According to DFT-r2SCAN, AlGaPd (space group F-43m) has a hull distance of 75 meV/atom, an E_coh of 4.05 eV per atom, a density of states at the Fermi level of 0.35 per eV per atom, a band value of the electronic specific heat coefficient of 2.49 mJ/(mol K²) and a crystal density of 6.56 g/cm3.
According to DFT-r2SCAN, Ce2SnO2 (space group I4/mmm) has a hull distance of 0.0 meV/atom, an E_coh of 6.12 eV per atom, a density of states at the Fermi level of 0.46 per eV per atom, a band value of the electronic specific heat coefficient of 5.45 mJ/(mol K²), a crystal density of 6.66 g/cm3 and a ΔE_f with SOC of -2.745 eV per atom.
At the DFT-r2SCAN level, Pt2Pd2Fe (space group I4/mmm) shows a hull distance of 8 meV/atom, an E_coh of 5.05 eV per atom, a density of states at the Fermi level of 0.81 per eV per atom, a band value of the electronic specific heat coefficient of 9.55 mJ/(mol K²), a crystal density of 14.98 g/cm3 and a ΔE_f with SOC of -0.198 eV per atom.
At the DFT-r2SCAN level, olivine ScLiGeO4 shows a vibrational entropy S_vib at T = 50 K of 5.6 J/(mol K), a vibrational entropy S_vib at T = 100 K of 26.6 J/(mol K), a vibrational entropy S_vib at T = 200 K of 77.7 J/(mol K), a vibrational entropy S_vib at T = 298 K of 123.9 J/(mol K), a vibrational entropy S_vib at T = 600 K of 226.8 J/(mol K) and a vibrational entropy S_vib at T = 1000 K of 311.5 J/(mol K).
At the DFT-r2SCAN level, co-substituted Ag9In4 (Au on 7/36 Ag sites, Al on 3/16 In sites) (remark: it fails the test of stability) shows a relative volume of formation of -4.95 %, an enthalpy of formation from the elements of -0.1035 eV/atom and an energy with respect to the most stable combination of other phases of 0.045 eV/atom.
According to PBEsol+DMFT, the AlCr4V (1 0 1) surface (space group P4/mmm) (t_film = 5.5 Å) has an electronic specific heat coefficient of 18.330 mJ/(mol K²).
According to DFT-r2SCAN, CuPd6Te (space group C2/m) has a hull distance of 31 meV/atom, an E_coh of 4.00 eV per atom, a density of states at the Fermi level of 0.42 per eV per atom, a band value of the electronic specific heat coefficient of 7.92 mJ/(mol K²), a crystal density of 11.21 g/cm3 and a ΔE_f with SOC of -0.150 eV per atom.
At the DFT-r2SCAN level, Pd5Au2Zn2 (space group C2/m) shows a hull distance of 50 meV/atom, an E_coh of 3.68 eV per atom, a density of states at the Fermi level of 0.35 per eV per atom, a band value of the electronic specific heat coefficient of 7.38 mJ/(mol K²), a crystal density of 12.88 g/cm3 and a ΔE_f with SOC of -0.316 eV per atom.
According to DFT-r2SCAN, Ta3Ga2 (space group P4/mbm) has a hull distance of 0.0 meV/atom, an E_coh of 6.27 eV per atom, a density of states at the Fermi level of 0.29 per eV per atom, a band value of the electronic specific heat coefficient of 3.45 mJ/(mol K²), a crystal density of 13.8 g/cm3 and a ΔE_f with SOC of -0.372 eV per atom.
According to PBEsol+DMFT, Cu2CaAsP (space group P3m1) has an electronic specific heat coefficient of 6.840 mJ/(mol K²).
According to DFT-r2SCAN, Ta2Nb10InSn3 (space group Pmmm) has a hull distance of 33 meV/atom, an E_coh of 5.93 eV per atom, a density of states at the Fermi level of 1.30 per eV per atom, a band value of the electronic specific heat coefficient of 49.1 mJ/(mol K²), a crystal density of 9.80 g/cm3 and a ΔE_f with SOC of -0.160 eV per atom.
According to DFT-r2SCAN, Ga9NiSm2Ge2 (space group P4/nmm) has a hull distance of 47 meV/atom, a density of states at the Fermi level of 0.22 per eV per atom, a band value of the electronic specific heat coefficient of 7.4 mJ/(mol K²) and a crystal density of 7.24 g/cm3.
At the r2SCAN, harmonic, at constant volume level, CuGeAsSe (space group R3m) shows a harmonic vibrational heat capacity at 298 K calculated with r2SCAN of 94.0 J/(mol K).
According to DFT-r2SCAN, Sn3InRh4Ba2 (space group P-4m2) has a hull distance of 12 meV/atom, an E_coh of 4.43 eV per atom, a density of states at the Fermi level of 0.55 per eV per atom, a band value of the electronic specific heat coefficient of 13.0 mJ/(mol K²), a crystal density of 8.25 g/cm3 and a ΔE_f with SOC of -0.624 eV per atom.
According to DFT-r2SCAN, Ca6Au2Sn7 (space group C2/m) has a hull distance of 35 meV/atom, an E_coh of 3.51 eV per atom, a density of states at the Fermi level of 0.27 per eV per atom, a band value of the electronic specific heat coefficient of 9.6 mJ/(mol K²), a crystal density of 5.82 g/cm3 and a ΔE_f with SOC of -0.702 eV per atom.
At the DFT-r2SCAN level, Ir2La3Ge4 (space group C2/m) shows a hull distance of 34 meV/atom, an E_coh of 5.52 eV per atom, a density of states at the Fermi level of 0.40 per eV per atom, a band value of the electronic specific heat coefficient of 8.55 mJ/(mol K²), a crystal density of 9.01 g/cm3 and a ΔE_f with SOC of -0.900 eV per atom.
According to r2SCAN+rVV10, amorphous Si73H16B11 at 2.262 g/cm³ (remark: a learned potential made the glass) has a phonon contribution to the entropy at room temperature of 2.07 k_B per atom and a zero-point energy per atom of 90.2 meV/atom.
At the DFT-r2SCAN level, BiBa3NaO6 (space group R-3c) shows a heat capacity at constant volume (50 K) of 63 J/(mol K), a heat capacity at constant volume (100 K) of 135 J/(mol K), a heat capacity at constant volume (200 K) of 210 J/(mol K), a heat capacity at constant volume (298 K) of 240 J/(mol K), a heat capacity at constant volume (600 K) of 264 J/(mol K) and a heat capacity at constant volume (1000 K) of 271 J/(mol K).
According to DFT-r2SCAN, AlCo2Ge (space group Fm-3m) has a hull distance of 56 meV/atom, an E_coh of 4.50 eV per atom, a density of states at the Fermi level of 0.27 per eV per atom, a band value of the electronic specific heat coefficient of 2.52 mJ/(mol K²) and a crystal density of 7.85 g/cm3.
According to DFT-r2SCAN, MnZn5 (space group Cm) has a hull distance of 33 meV/atom, an E_coh of 1.80 eV per atom, a density of states at the Fermi level of 0.36 per eV per atom, a band value of the electronic specific heat coefficient of 5.04 mJ/(mol K²) and a crystal density of 7.50 g/cm3.
According to PET-OMat, harmonic, at constant volume, on a structure that the potential relaxed and DFT didn't, SrMnGeO5 (space group C2/c) has a harmonic phonon heat capacity at 298 K calculated with a machine-learned potential of 152.8 J/(mol K).
At the DFT-r2SCAN level, ScYCF2 (space group P3m1) shows a heat capacity at constant volume (50 K) of 13.0 J/(mol K), a heat capacity at constant volume (100 K) of 45.5 J/(mol K), a heat capacity at constant volume (200 K) of 87.0 J/(mol K), a heat capacity at constant volume (298 K) of 104.0 J/(mol K), a heat capacity at constant volume (600 K) of 119.0 J/(mol K) and a heat capacity at constant volume (1000 K) of 122.5 J/(mol K).
At the DFT-r2SCAN level, SrHfCu10 (space group Pmmm) shows a hull distance of 59 meV/atom, an E_coh of 3.96 eV per atom, a density of states at the Fermi level of 0.46 per eV per atom, a band value of the electronic specific heat coefficient of 13.1 mJ/(mol K²), a crystal density of 8.59 g/cm3 and a ΔE_f with SOC of -0.032 eV per atom.
According to DFT-r2SCAN, Al2RhY (space group Cmcm) has a hull distance of 13 meV/atom, an E_coh of 5.07 eV per atom, a density of states at the Fermi level of 0.61 per eV per atom, a band value of the electronic specific heat coefficient of 5.72 mJ/(mol K²) and a crystal density of 5.42 g/cm3.
According to r2SCAN+rVV10, glassy Si0.289C0.578N0.133:H (17 at.% H, mass density 2.018 g cm⁻³) (remark: a learned potential made the glass) has a phonon contribution to the entropy at room temperature of 1.107 k_B per atom and a zero-point energy per atom of 151 meV/atom.
According to PBEsol+DMFT, VTi3S4Te4 (space group P3m1) (on the lattice of VSn3S4Te4) has an electronic specific heat coefficient of 23.30 mJ/(mol K²).
According to r2SCAN+rVV10, harmonic, Pr2B4O8ICl (space group P1) has an upper-to-lower edge frequency ratio of the lowest phonon band gap (r2SCAN, 1 if no gap) of 1.07, a r2SCAN ZPE of 97.6 meV/atom and a vibrational contribution to the entropy at 298 K using the r²SCAN functional of 307 J/(mol K).
At the r2SCAN, harmonic, at constant volume level, NaLi4F5 (space group C2/m) shows a harmonic vibrational heat capacity at 298 K calculated with r2SCAN of 207 J/(mol K).
At the r2SCAN+rVV10 level, ScNaCs2P2 (space group Ibam) shows a heat capacity at constant volume (50 K) of 59.4 J/(mol K), a heat capacity at constant volume (100 K) of 100.8 J/(mol K), a heat capacity at constant volume (200 K) of 132.0 J/(mol K), a heat capacity at constant volume (298 K) of 141.0 J/(mol K), a heat capacity at constant volume (600 K) of 147.6 J/(mol K) and a heat capacity at constant volume (1000 K) of 148.8 J/(mol K).
At the r2SCAN+U level, RhNiAg2O4 (space group P2/m) shows a hull distance of 0.0 meV/atom, a density of states at the Fermi level of 0.40 per eV per atom, a band value of the electronic specific heat coefficient of 7.52 mJ/(mol K²) and a crystal density of 7.46 g/cm3.
At the PET-OMAD-S (machine-learned potential) level, Rh (space group R-3m) shows an entropy at 298.15 K of 30.32 J/(mol K). When Rh (Fm-3m) is measured, the standard entropy is 31.5 J/(mol K) (298 K).
According to PBEsol+DMFT, Pd5ScAs (space group P4/mmm) has an electronic specific heat coefficient of 4.648 mJ/(mol K²).